r2SCAN+U gives LaMn3Rh4O12 (Im-3) a magnetic moment of 0.00 μB per formula unit.

r2SCAN meta-GGA gives monoclinic Fe1 Ni1 Sb4 (P2/m, #10) a net moment of 0.00 μB/formula unit.

r2SCAN meta-GGA gives Fe2Ni3Au (P4/mmm) (remark: doubtful: it relaxed to a cell whose proportions differ from the given one's by over 8%; another spin order may be lower) a total magnetic moment per formula unit of 8.27 μB.

r2SCAN meta-GGA gives orthorhombic Cu1 O1 Zr3 (Cmcm, #63) a net moment per formula unit of 0.00 μB.

HSE06 hybrid DFT gives orthorhombic Ag3 S4 Sb1 (Pmn21, #31) a total moment μ_tot of 0.00 μB per formula unit.

r2SCAN+D4 predicts that rhombohedral Br3 Cl3 Cu2 Zr1 (R3, #146) has a total spin moment of 0.00 μB per formula unit.

BLYP gives cubic Fe1 O6 Pb2 Ta1 (Fm-3m, #225) (remark: another spin order may be lower) a total spin moment per formula unit of 5.0 μB.

r2SCAN meta-GGA gives tetragonal Co1 Ge3 Sr1 (I4mm, #107) a net moment per formula unit of 0.00 μB.

r2SCAN+rVV10 gives orthorhombic Ga2 Hg1 Te4 (Cmce, #64) a total moment μ_tot of 0.00 μB per formula unit.

HSEsol predicts that CuBS2 (Pna21) has a total magnetic moment of 0.00 μB/formula unit.

r2SCAN meta-GGA predicts that tetragonal Be2 C1 Cu2 La1 (I4/mmm, #139) has a magnetic moment per formula unit of 0.00 μB.

r2SCAN meta-GGA gives orthorhombic Ga4 La2 Y1 (Immm, #71) a net magnetic moment of 0.88 μB/formula unit.